First-principles data

hexagonal YAu2Zn3 in P6/mmm, No. 191, element: Zn; r2SCAN, harmonic, at constant volume; harmonic heat capacity at 298 K by r2SCAN: 145.2 J/(mol K)
hexagonal Hf2ZnN in P63/mmc, No. 194; r2SCAN, harmonic, at constant volume; harmonic heat capacity at 298 K by r2SCAN: 87.6 J/(mol K)